First-principles data

With DFT-PBEsol, we obtain for CaMgAg5 (space group No. 119) a cell volume of 268.5 Å³, a number of atoms in the cell of 14 and a volume per atom of 19.18 Å³. Calculations on V2Al (space group No. 140) with HSEsol (remark: doubtful) yield a cell volume (Z = 4) of 165.8 Å³ and a volume per atom of 13.82 Å³. With DFT (LDA), we obtain for ReNi4 (space group No. 87) a cell volume of 107.9 Å³ and a number of atoms in the cell of 10. Calculations on TiO2 (space group No. 227) with CHGNet 0.3.0 (machine-learned potential) yield a cell volume of 604.0 Å³ and a number of formula units Z of 16. Calculations on Lu2Mo4Ga3C3 (space group No. 63) with DFT (r2SCAN) yield a cell volume (48 atoms) of 692.2 Å³. Calculations on NbZrTiO6 (space group No. 156) with DFT-PBE yield a cell volume of 93.59 Å³ and a number of formula units Z of 1. Calculations on Cu2STe (space group R3m) with DFT (r2SCAN) yield a cell volume (hexagonal axes, 36 atoms) of 743.1 Å³. With DFT (r2SCAN), we obtain for Fe5GaSn2 (space group No. 123) (remark: doubtful) a cell volume of 230.6 Å³ and a number of atoms in the cell of 16. Calculations on Ti3GaC2 MAX phase with LAK yield a cell volume of 153.8 Å³ and a number of formula units Z of 2. With r2SCAN+SOC, we obtain for RuRhP (space group No. 216) a cell volume (12 atoms) of 167.3 Å³. Calculations on ordered Sn0.5Ge0.5S0.5Se0.5 (space group No. 10) with DFT-PBEsol yield a cell volume of 180.2 Å³ and a number of atoms in the cell of 8. With hybrid DFT (HSE06), we obtain for Mn3(BO3)2 (space group No. 58) a cell volume (Z = 2) of 229.7 Å³.